Simulation summary

Crystal & Symmetry & Theory & Remark & Result \\
\hline
GeSc2Se2Te2 & I-4m2, tetragonal & PET-OMAD-S (machine-learned potential) & - & volume of the conventional unit cell 357.8 Å³; number of formula units Z 2; volume per atom 25.56 Å³ \\
Cr3Al4 & I4/mmm & PET-OMat-S (machine-learned potential) & - & volume of the conventional unit cell 190.1 Å³; number of atoms in the cell 14 \\
Nb12BiSb3 & Fm-3, cubic & PET-MAD-S 1.6 (machine-learned potential) & - & volume of the conventional unit cell 1196 Å³; number of atoms in the cell 64 \\
CdGaAsSe & R3m, rhombohedral & mBEEF & - & volume of the conventional unit cell (hexagonal axes) 311.1 Å³; number of atoms in the cell 12 \\
Cu3(PO4)2 & P-1 & r2SCAN & - & volume of the conventional unit cell (13 atoms) 142.5 Å³ \\
CsBrCl2 & P63/mmc & r2SCAN & - & volume of the conventional unit cell (8 atoms) 410.4 Å³ \\
Sr3Au2SnPb3 & Cm, monoclinic & MACE-MPA-0 (machine-learned potential) & doubtful: this method may have relaxed the cell to another structure than the given one & volume of the conventional unit cell (18 atoms) 565.5 Å³ \\
Co5Au2Al6 & I4/mmm, tetragonal & r2SCAN & - & volume of the conventional unit cell (Z = 2) 326.8 Å³ \\